Calculated properties

[MACE-MPA-0+D3(BJ) (machine-learned potential)] LiBiO3 (R-3c): unit-cell volume (hexagonal axes, 30 atoms) = 365.1 Å³